First-principles data

1. NaSr₆NbB₆O₁₈ (R3̄): r²SCAN unit-cell volume (hexagonal axes, 96 atoms) 1210 Å³